Within r²SCAN, Pd2Ag2AuIn2 (C2/m) is found to have an energy above hull (E_hull) of 93 meV per atom, an atomisation energy per atom of 3.43 eV/atom, a DOS(EF) of 0.30 per eV per atom, an unrenormalized Sommerfeld coefficient γ0 of 4.90 mJ/(mol K²), a ρ of 11.42 g/cc and a SOC-corrected formation energy of -0.262 eV/atom.
Ta3VS6 (P6322) was studied in r²SCAN, where its energy above hull (E_hull) equals 0.0 meV per atom, its atomisation energy per atom equals 5.98 eV/atom, its DOS(EF) equals 0.06 per eV per atom, its unrenormalized Sommerfeld coefficient γ0 equals 1.4 mJ/(mol K²), its ρ equals 7.40 g/cc and its SOC-corrected formation energy equals -1.348 eV/atom.